Computed values

Formula, Symmetry, System, Functional, Remark, Result
GaAsSSe3, "P1, triclinic", lattice parameters set to InAsSSe3 values, GGA-PBEsol, -, mean distance to the nearest neighbour 2.300 Å; mean distance from the Ga site to its 4 nearest neighbours 2.401 Å
Ta2CAs, "P63/mmc, hexagonal", -, r²SCAN, -, volume 14.2 Å³/atom
FeWV2, "Fm-3m, cubic", "(110) facet, 8.3 Å thin film", DFT-LDA, doubtful, density of states within about 0.2 eV of the Fermi level 0.952 states/eV per atom
Pa2H5, "Ibam, orthorhombic", -, r²SCAN, -, resistivity times mean free path along worst axis 15.4 ×10⁻¹⁶ Ω m²
AlPtMoW, "F-43m, cubic", -, MACE-MPA-0 (machine-learned potential), -, energy of formation -0.17 eV/atom
CuTc in contact with a-ZrO2, -, -, r²SCAN with HSE06 band edges, a learned potential made the glass; doubtful, hole barrier 3.793 eV
Nb3PdS6, "P6322, hexagonal", -, r²SCAN, -, mean Bader charge (Pd) 0.44 e; mean Bader charge (Nb) 1.62 e; mean Bader charge (S) -0.89 e
W2GdCsO8, "P-3m1, trigonal", -, r²SCAN, -, electron density of states mass 1.5 m_e; effective density of conduction states at 300 K 4.5e+19 per cm³; distance to the next conduction band of its spin 0.00 eV; distance to the conduction bottom of the other spin 0.20 eV; hole mass 7.3 m_e; hole density of states mass 15 m_e
Ni4PdPt4Fe3, "Pm, monoclinic", "neutral C interstitial, vs. pure elements, 24 atoms/cell", r²SCAN, -, defect formation energy 1.55 eV
Hf4AuAlC2, P-6m2, -, r²SCAN, -, reflectance (450 nm) 38 %; reflectance (550 nm) 43 %; reflectance (633 nm) 46 %; reflectance (650 nm) 48 %
GaGeMoO6, "P42nm, tetragonal", -, r²SCAN+U shifted to the HSE06 gap, -, refractive index at long wavelengths 2.33; electronic permittivity 5.44; refractive index at 589 nm 2.48; birefringence at long wavelengths 0.138; birefringence at 589 nm 0.163; onset of direct absorption at 1 per μm 3.15 eV
Al8Cu4Lu, "I4/mmm, tetragonal", -, r²SCAN-L, -, density of states within about 0.4 eV of the Fermi level 0.255 states/eV per atom
BN, -, "H migration by the interstitial mechanism, hexagonal, charge +1", RPA+ on r²SCAN's orbitals, this method missed its lab check, migration barrier (within the (0 0 1) plane) 0.84 eV
scheelite zirconium germanate, -, -, r²SCAN, -, lowest optical phonon at the zone centre (negative if imaginary) 169.3 cm⁻¹; mean electronic relative permittivity 4.529; long-wavelength refractive index (mean over directions) 2.128; birefringence (extraordinary less ordinary index) -0.058
TaCu3Se3S, "R3m, rhombohedral", -, r²SCAN, -, elastic constant (C11) 74.1 GPa; elastic constant (C12) 22.3 GPa; elastic constant (C13) 24.5 GPa; elastic constant (C33) 63.1 GPa; elastic constant (C44) 28.7 GPa; elastic constant (C14) 6.6 GPa
Cr2C, P-31m, -, r²SCAN, "With all its spins parallel, the crystal lies 104 meV per spin above this order in r2SCAN, which is far less than in the model. So its spins don't follow the model, and none of these values can be relied on", Curie Weiss temperature -1490 K